First-principles data

GaSc3O6 in R-3, at 6 GPa
functional: PBE
static dielectric constant: 17.1

RbGeCl$_2$F in Cm, #8
functional: r2SCAN+rVV10
static dielectric constant: 7.8

zinc blende BSb
functional: PBE+D3(BJ)
static dielectric constant: 11.9

AlPO$_4$ in I-4, #82
functional: PBEsol
static dielectric constant: 3.8
measured: AlPO4 (phase not stated): static permittivity = 3 (microwave dielectric ceramic)

VO(PO4) in P4/n
functional: r2SCAN
static dielectric constant: 11.6

Mo$_2$ZrO$_8$ in P-3m1, #164
functional: PBE+D3(BJ)
static dielectric constant: 12.3

alpha-quartz SiO$_2$
functional: PBEsol
static dielectric constant: 4.6
measured: static permittivity = 4.6 (quartz, at 1 kHz)

ULi$_4$O$_5$ in I4/m, #87
functional: r2SCAN+rVV10
static dielectric constant: 15.5

RbBiTi2O6 in P4/mmm
functional: r2SCAN+rVV10
static dielectric constant: 18.1

ScInN$_2$ in P-4m2, #115, lattice parameters set to InGaN$_2$ values
functional: LDA
static dielectric constant: 10.8

Zn$_5$S$_2$Se$_2$Te in I-4m2, #119, [001] axis strained uniaxially by +1%
functional: PBEsol
remark: doubtful
static dielectric constant: 10.5

Ag$_3$Na$_2$KP$_2$ in R-3m, #166
functional: r2SCAN
static dielectric constant: 16.4